First-principles data

Calculations on monoclinic Sr<sub>2</sub>CaTeO<sub>6</sub> [P2<sub>1</sub>/c, #14] with DFT-r2SCAN yield a bulk modulus of 121 GPa.
Calculations on Dy on the Ba site (DyBa) in rhombohedral Ba<sub>2</sub>Zr<sub>7</sub>O<sub>16</sub> [R-3, #148] (in the growth regime where the defect forms most readily) with r2SCAN with HSE06 band edges yield a formation energy in the +1 charge state with the Fermi level at the valence band maximum of -4.54 eV.
With DFT-r2SCAN, we obtain for orthorhombic MnRuP [Amm2, #38] an atomic volume of 12.7 Å^3/atom.
Calculations on orthorhombic YFeCo [Imma, #74] with r2SCAN + spin-orbit coupling yield a spin part of the magnetisation of 0.74 T.
Calculations on TlBi2 [P6/mmm] with r2SCAN+rVV10 yield an interband ε<sub>2</sub> at 0.5 eV of 46, an interband ε<sub>2</sub> at 0.75 eV of 46, an interband ε<sub>2</sub> at 1 eV of 38, an interband ε<sub>2</sub> at 1.25 eV of 23, an interband ε<sub>2</sub> at 1.5 eV of 20 and an interband ε<sub>2</sub> at 2 eV of 15.
With DFT-r2SCAN, we obtain for orthorhombic TiRu<sub>7</sub>O<sub>16</sub> [Immm, #71] (at T = 600 K) a 3rd-order/2nd-order force ratio in percent for thermal displacements with classical statistics of 21 and a four-phonon percentage of the total scattering rate of heat-carrying phonons of 13.
Calculations on orthorhombic Ca<sub>3</sub>Pt<sub>2</sub>Sb<sub>3</sub> [Cmcm, #63] with DFT-r2SCAN yield a reflectivity (450 nm) of 47 %, a reflectivity (550 nm) of 41 %, a reflectivity (633 nm) of 45 % and a reflectivity (650 nm) of 45 %.
With DFT-r2SCAN, we obtain for RbPm(SeO4)2 [P-3] an electron DOS effective mass of 0.60 m_0, a N<sub>c</sub> at 300 K of 1.2e+19 cm^-3, an energy separation to the next conduction band of 1.20 eV, an effective hole mass of 7.4 m_0, a DOS effective mass m*<sub>DOS</sub> (holes) of 13 m_0 and an effective density of states at the valence band edge at 300 K of 1.2e+21 cm^-3.
With r2SCAN with HSE06 band edges, we obtain for Li on the Hg site (LiHg) in tetragonal AgCuHgSiSe<sub>4</sub> [I-4, #82] (in the growth regime where the defect forms most readily) a formation energy in the 0 charge state with the Fermi level at the valence band maximum of 0.68 eV and a formation energy in the -1 charge state with the Fermi level at the valence band maximum of 0.71 eV.
Calculations on monoclinic Li<sub>3</sub>AgNp<sub>2</sub>S<sub>6</sub> [C2/m, #12] with DFT-r2SCAN yield a valence-band separation E<sub>v1</sub> − E<sub>v2</sub> within the VBM spin channel of 0.02 eV.
Calculations on monoclinic PbAuAsO<sub>4</sub> [P2/c, #13] with DFT-r2SCAN yield a 6s orbital population per Pb atom (occupied states) of 1.9, an occupied Pb 6s band centre relative to the VBM of -6.96 eV, a 6p orbital population per Pb atom (occupied states) of 0.9, an occupied Pb 6p band centre relative to the VBM of -4.91 eV, a 5d orbital population per Au atom (occupied states) of 9.5 and an occupied Au 5d band centre relative to the VBM of -3.32 eV.
Calculations on tetragonal Pd<sub>4</sub>Ag<sub>3</sub>Sn [I4/mmm, #139] with DFT-r2SCAN (remark: elastically unstable) yield an elastic stiffness C11 of 233 GPa, an elastic stiffness C12 of 62.0 GPa, an elastic stiffness C13 of 124 GPa, an elastic stiffness C33 of 172 GPa, an elastic stiffness C44 of 67.5 GPa and an elastic stiffness C66 of -5.9 GPa.
With DFT-r2SCAN, we obtain for cubic Ca<sub>2</sub>MgAl [Fm-3m, #225] (remark: metallic, and in good metals electrons carry most of the heat) a B/G ratio of 1.46, a longitudinal speed of sound of 5.74 km s⁻¹, a transverse elastic wave velocity v<sub>t</sub> of 3.43 km s⁻¹, a Debye velocity of 3.80 km s⁻¹, a Debye temperature θ<sub>D</sub> of 373 K and a minimum lattice thermal conductivity of 0.76 W/(m K).
With r2SCAN+rVV10, we obtain for monoclinic K<sub>2</sub>LaPuS<sub>4</sub> [P2/m, #10] a hole effective mass along [010] of 1.8 m_0, a hole mass 2° off the a-axis of 6.5 m_0 and a hole mass 2° off the ab-plane normal of 38 m_0.
With r2SCAN+rVV10, we obtain for monoclinic Cs<sub>3</sub>GaP<sub>2</sub> [P2<sub>1</sub>/c, #14] a minimum gallium–phosphorus bond distance d<sub>min</sub> of 2.23 angstrom, a minimum cesium–phosphorus bond distance d<sub>min</sub> of 3.47 angstrom and a minimum cesium–gallium bond distance d<sub>min</sub> of 3.52 angstrom.
Calculations on orthorhombic BeZnTe<sub>2</sub> [Pmn2<sub>1</sub>, #31] with PET-MAD-S 1.6+D3(BJ) (machine-learned potential) yield a minimum optical phonon frequency ω<sub>min</sub> at the Γ point (imaginary modes negative) of 57.24 cm-1.
Calculations on cubic Ra<sub>2</sub>FePuO<sub>6</sub> [Fm-3m, #225] with r2SCAN+U shifted to the HSE06 gap yield an absorption threshold for vertical transitions at α = 10 μm⁻¹ of 3.89 eV, a direct optical absorption coefficient α at λ = 589 nm of 0.00 per μm and a photovoltaic efficiency limit of a 0.5 μm film from direct optical transitions of 3.5 %.
Calculations on triclinic BaSn<sub>2</sub>VF<sub>8</sub> [P-1, #2] with r2SCAN+U yield a saturation magnetization of 0.18 T.
Calculations on orthorhombic Ca<sub>2</sub>ScO<sub>3</sub> [Immm, #71] with HSE12 yield a minimum optical phonon frequency ω<sub>min</sub> at the Γ point (imaginary modes negative) of 209.6 cm-1.
Calculations on rhombohedral CaBi<sub>2</sub>HfO<sub>6</sub> [R3, #146] (biaxially strained by -3.6% in the (0001) plane) with DFT-r2SCAN yield a calculated minimum direct energy gap of 3.603 eV.
With DFT-r2SCAN, we obtain for tetragonal RbBa<sub>2</sub>PtO<sub>4</sub> [I4/mmm, #139] a valence-band separation E<sub>v1</sub> − E<sub>v2</sub> within the VBM spin channel of 0.00 eV.
Calculations on an O antisite on the F site (OF) in tetragonal Ba<sub>2</sub>ScO<sub>3</sub>F [I4mm, #107] (in the growth regime where the defect forms most readily) with r2SCAN with HSE06 band edges (remark: further charges may be stable) yield a formation energy in the 0 charge state with the Fermi level at the valence band maximum of 0.43 eV and a formation energy in the -1 charge state with the Fermi level at the valence band maximum of 1.40 eV.
Calculations on Fe on the Sc site (FeSc) in thortveitite-type scandium pyrogermanate with r2SCAN with HSE06 band edges (remark: further charges may be stable; The perfect crystal gains by a distortion that a defect or a carrier set off in another calculation, so it is probably unstable at 0 K, and these numbers are for the undistorted form) yield a transition level ε(0/1-) measured from the VBM of 3.97 eV, a transition level ε(0/1-) measured down from the CBM of 2.37 eV and a transition level ε(1-/3-) measured from the VBM of 6.12 eV.
Calculations on MgGa2Se2S2 [R-3m] with G0W0@r2SCAN yield an onset energy of fast electron-initiated impact ionization (G0W0) of 7.97 eV, a one-shot GW band gap adopted for the impact-ionization rate calculation of 2.91 eV, a G0W0 onset of fast hole-initiated impact ionisation of 6.2 eV and a hot-electron lifetime 15 eV above the conduction band edge (G0W0) of 0.75 fs.